MS-B86bl predicts that the (100) facet of CSi7 [C2/m] (11.2 Å film) (remark: doubtful: it includes the strain energy of another functional's geometry) has a surface energy γ of -0.63 J m⁻².
DFT (r2SCAN) predicts that NdFe2Ge2 [I4/mmm] has a number of electrons in occupied 5d states per Nd atom of 2.3, a Nd 5d-band center vs. EF (occupied states) of -2.56 eV, a number of electrons in occupied 3d states per Fe atom of 6.7, a Fe 3d-band center vs. EF (occupied states) of -2.70 eV, a number of electrons in occupied 4s states per Ge atom of 1.4 and a Ge 4s-band center vs. EF (occupied states) of -9.13 eV.
SevenNet-0 (machine-learned potential) predicts that Pt2Co5NiGe4 [Fmm2] has a lowest zone-center optical phonon frequency (negative if imaginary) of 38.22 cm⁻¹.
HSE06 + SOC gives the Al0.1875Ga0.8125N/AlN interface (substrate: GaN(0001)) an electron barrier from the first layer into the second layer of 1.153 eV, a calculated band gap of the first layer of 3.572 eV and a calculated band gap of the second layer of 5.080 eV.
DFT (r2SCAN) gives ScCuAg [P4/mmm] a Sc 3d contribution to N(EF) in states per eV per Sc atom of 0.55, a Cu 3d contribution to N(EF) in states per eV per Cu atom of 0.036 and an Ag 4d contribution to N(EF) in states per eV per Ag atom of 0.024.
DFT (r2SCAN) predicts that rutile GeO2 [P42/mnm] has a one-dimensional r.m.s. amplitude of vibration of germanium atoms at 0 K of 0.031 Å and a one-dimensional r.m.s. amplitude of vibration of oxygen atoms at 0 K of 0.048 Å.
r2SCAN+rVV10 gives cubic LaMg(110) on top of hcp Er(10-10) a work of separation of 1.81 J m⁻², a shortest distance across the interface of 3.05 Å and a ΔΦ (film relative to the substrate) of -0.20 eV.
DFT (r2SCAN) gives ScZr6In [P-6m2] a L* (CIELAB colour) of 81, a color coordinate a* of 1, a colour coordinate b* of 1 and a chroma (C*ab) of 2.
r2SCAN + SOC predicts that holes in Lu3TaO7 [P-1] has a Seebeck coefficient (1e+18 cm⁻³ doping, 300 K) of 653 μV K⁻¹, a Seebeck coefficient (1e+19 cm⁻³ doping, 300 K) of 455 μV K⁻¹, a Seebeck coefficient (1e+20 cm⁻³ doping, 300 K) of 265 μV K⁻¹ and a Seebeck coefficient (1e+21 cm⁻³ doping, 300 K) of 110 μV K⁻¹.
r2SCAN+U+rVV10 predicts that Al2VCl8 [C2/c] has a modulus of elasticity in shear of 7.5 GPa, an elastic modulus (E) of 18.7 GPa, a Poisson's ratio ν of 0.25, a ρ_calc of 2.34 g/cm3, a bulk modulus B of 11.4 GPa and a Ranganathan–Ostoja-Starzewski anisotropy index of 1.9.
DFT (r2SCAN) gives InGa2N3 [Cmc21] a highest linear electro-optical (Pockels) coefficient of 1.29 pm/V, a largest product of the cubed refractive index and the Pockels coefficient of 20.1 pm/V and a largest n³r divided by the dielectric constant along the field of 1.67 pm/V.
r2SCAN+rVV10 gives CaSbO2I [P2_1/m] a net magnetization of 0.00 μB/atom.
r2SCAN+rVV10 gives KNa2P [Pmmn] a shortest Na–P bond length of 2.91 Å and a shortest K–Na bond length of 3.43 Å.
DFT (r2SCAN) gives Rb2Al2O(PO4)2 [P-1] an electron effective mass of 0.49 mₑ.
DFT-PBEsol predicts that La2RhTe [R-3m] has a B0 of 66 GPa.
r2SCAN+rVV10 predicts that non-crystalline 49.6Ta2O5-21.4Bi2O3-15.4ZnO-13.7TiO2 (mol%) (remark: a learned potential made the glass) has a harmonic phonon specific heat at 100 K of 0.136 J/(g K), a harmonic phonon specific heat at 150 K of 0.192 J/(g K), a harmonic phonon specific heat at 200 K of 0.235 J/(g K), a harmonic phonon specific heat at 250 K of 0.268 J/(g K), a harmonic phonon specific heat at room temperature of 0.292 J/(g K) and a harmonic phonon specific heat at 400 K of 0.323 J/(g K).
DFT (r2SCAN) predicts that a-W90Si10 (remark: a learned potential made the glass; some cells are partly ordered) has a density d of 17.4 g/cm3.
DFT (r2SCAN) gives LaNi2Si [R-3m] a modulus of elasticity in shear of 28.4 GPa, an elastic modulus (E) of 78.4 GPa, a Poisson's ratio ν of 0.38, a ρ_calc of 6.80 g/cm3, a bulk modulus B of 108 GPa and a Ranganathan–Ostoja-Starzewski anisotropy index of 7.3.
MACE-MPA-0 (machine-learned potential) predicts that CsRbThGeS4 [P2/m] has a lowest zone-center optical phonon frequency (negative if imaginary) of -83.61 cm⁻¹.
DFT (r2SCAN) gives Ti6Sn2N [P-3m1] a modulus of elasticity in shear of 43 GPa and an elastic modulus (E) of 117 GPa.
PBEsol+DMFT predicts that NbFe2Si [Fm-3m] has a largest long-lived d-shell local moment in the paramagnetic state of 0.607 μ_B, a largest equal-time local magnetic moment of any d shell of 1.742 μ_B and a quasiparticle mass enhancement of 1.980.
r2SCAN+rVV10 predicts that HfTa2Te6 [C2/m] has a single-crystal elastic constant C11 of 39.8 GPa, a single-crystal elastic constant C12 of 15.5 GPa, a single-crystal elastic constant C13 of 17.0 GPa, a single-crystal elastic constant C22 of 87.1 GPa and a single-crystal elastic constant C33 of 81.2 GPa.
r2SCAN+rVV10 gives Na2LiGaI4 [P2/m] a hole mass 17° off the ab-plane normal of 0.69 mₑ, a hole effective mass along [010] of 1.4 mₑ and a hole effective mass at 17° from the a axis of 5.2 mₑ.
r2SCAN+rVV10 predicts that non-crystalline 57B2O3-35Li2O-8Al2O3 (mol%) (remark: a learned potential made the glass) has an electronic dielectric constant of 2.38 and a static dielectric constant of 5.77.